DFT results

Within PBE+U, Mn4SiO7 (space group P6_3, no. 173) is found to have a unit cell volume (Z = 2) of 282.7 Å³.
Within HISS, BaScAs (space group P4/nmm) is found to have a unit cell volume of 201.6 Å³ and a number of atoms in the cell of 6.
post-perovskite gallium(III) oxide was studied in PBEsol, where its unit cell volume (20 atoms) equals 185.0 Å³.
Within PBEsol, HfTaMo2 (space group P4/mmm) is found to have a cell volume V of 67.95 Å³ and a number of atoms in the cell of 4.